crystal; symmetry; functional; unit-cell volume (24 atoms) [Å³]; volume per atom [Å³]
Mg3S2Se; Cm; PET-MAD-S 1.6 (machine-learned potential); 573.0; 23.87